Simulation summary

Al2Ga2N2PAs in Amm2, 1 + 1 superlattice by PBEsol+D3(BJ) -> reflectance at 589 nm 26.60 %, n(589 nm) 3.080, imaginary refractive index (589 nm) 0.373, imaginary refractive index (193 nm) 2.486
NiCo<sub>2</sub>Si<sub>2</sub> in Pmma by DFT-PBEsol -> reflectance at 589 nm 53.22 %, n(589 nm) 2.365, imaginary refractive index (589 nm) 2.983, n(193 nm) 2.117, imaginary refractive index (193 nm) 2.461
Cu<sub>2</sub>HgGeTe<sub>3</sub>S in Cm by DFT-r2SCAN -> reflectance at 589 nm 32.12 %, n(589 nm) 3.074, imaginary refractive index (589 nm) 1.231, n(193 nm) 1.771, imaginary refractive index (193 nm) 2.003
MoW<sub>2</sub>Al<sub>6</sub> in C222 by DFT-PBEsol -> reflectance at 589 nm 44.92 %, n(589 nm) 2.166, n(193 nm) 1.964, imaginary refractive index (193 nm) 3.250
AlIrCo<sub>4</sub> in F-43m by DFT-r2SCAN -> reflectance at 589 nm 58.43 %, n(589 nm) 3.252, imaginary refractive index (589 nm) 3.635, n(193 nm) 1.539, imaginary refractive index (193 nm) 1.430
Cr<sub>2</sub>CN in C2/m, 2/2 superlattice by DFT-r2SCAN -> reflectance at 589 nm 64.52 %, n(589 nm) 3.290, imaginary refractive index (589 nm) 4.322, n(193 nm) 2.218, imaginary refractive index (193 nm) 2.334
Cr<sub>4</sub>In in I4/m by DFT-PBEsol (remark: not the ground state; doubtful) -> reflectance at 589 nm 64.28 %, n(589 nm) 4.579, n(193 nm) 1.566, imaginary refractive index (193 nm) 2.262
Mo<sub>2</sub>IrCo<sub>5</sub> in Amm2, shear strain of +1.5% between the [010] and [100] directions by DFT-PBEsol -> reflectance at 589 nm 65.94 %, n(589 nm) 4.652, imaginary refractive index (589 nm) 4.763, n(193 nm) 1.017, imaginary refractive index (193 nm) 2.090
HfZrNbSe<sub>6</sub> in R3 by r2SCAN+D3(BJ) -> reflectance at 589 nm 35.76 %, n(589 nm) 2.374, imaginary refractive index (589 nm) 1.843, n(193 nm) 1.851, imaginary refractive index (193 nm) 2.111